First-principles data

- trigonal SnGeSi (P3m1): PBEsol (remark: without LO-TO splitting) top zone-centre optical mode 448 cm^-1
- orthorhombic Sc₃Se (Cmcm): r²SCAN bulk modulus 73 GPa
- (100) cubic TaW surface (Fd3̄m), TaW termination above TaW: r²SCAN work function Φ 3.94 eV
- rhombohedral Li₂SeCl₆ (R3̄): r2SCAN+rVV10 in-plane electron effective mass m*ab 5.5 m₀, effective electron mass in the c direction 2.3 m₀
- triclinic Ba₄Sn₂SeS₇ (P1): r²SCAN (remark: without LO-TO splitting) top zone-centre optical mode 367 cm^-1
- tetragonal CsCdAs (P4/nmm): PET-MAD-S 1.6 (machine-learned potential) lowest zone-center optical phonon frequency (negative if imaginary) 54.13 cm^-1, lattice thermal conductivity at room temperature, averaged over x, y and z 1.277 W/mK, κL (⊥ c, 300 K) 1.635 W/mK, c-axis component of the lattice thermal conductivity tensor at room temperature 0.562 W/mK, directionally averaged lattice thermal conductivity at room temperature without isotope scattering 1.279 W/mK
- trigonal TlAcUO₆ (P3̄1c): r²SCAN splitting between the lowest and second-lowest conduction bands 0.00 eV, hole mass 3.7 m₀, hole DOS mass mdh 7.0 m₀, Nv at room temperature 4.6e+20 cm⁻³, energy separation between the two highest valence bands 0.00 eV
- CuFe2(AsO4)2(OH)2 (P-1): r2SCAN+U antiferromagnetic ordering temperature 48 K, TMF 86 K, Curie–Weiss temperature -93 K